FeAlF6 (P-31c) was studied in r2SCAN+U, where its distance to the next conduction band of its spin equals 0.00 eV, its hole mass equals 18 m_e, its hole density of states mass equals 16 m_e, its effective density of valence states at 300 K equals 1.5e+21 per cm³ and its distance to the next valence band of its spin equals 0.00 eV.